compound, method, remark, electron Schottky barrier [eV], hole Schottky barrier [eV]
"CaSi/Si(001) stack, with segregated Sb", r2SCAN with HSE06 band edges, this method failed its lab check, 0.31, 0.81